DFT results

- La1 O1 P1 Zn1 (R-3m, #166), at T = 300 K: r²SCAN median mean free path of heat carriers 86 nm, median phonon group velocity (heat-carrying modes) 2.8 km s⁻¹, median relaxation time of heat-carrying phonons 27 ps
- B1 Er1 O3 (C2/c, #15), at T = 300 K: r²SCAN median mean free path of heat carriers 87 nm, median phonon group velocity (heat-carrying modes) 3.6 km s⁻¹, median relaxation time of heat-carrying phonons 22 ps
- Ag1 F6 Si1 (P-1, #2), at T = 600 K: r²SCAN median mean free path of heat carriers 4.5 nm, median phonon group velocity (heat-carrying modes) 2.6 km s⁻¹, median relaxation time of heat-carrying phonons 1.8 ps